Computed values

Task: estimate the HSE06 with spin–orbit coupling result for holes in BaSrAg2S2F2 in P4mm.
Answer: S (300 K, doping 1e+18 cm⁻³) 634 μV K⁻¹, S (300 K, doping 1e+19 cm⁻³) 436 μV K⁻¹, S (300 K, doping 1e+20 cm⁻³) 240 μV K⁻¹ and S (300 K, doping 1e+21 cm⁻³) 63 μV K⁻¹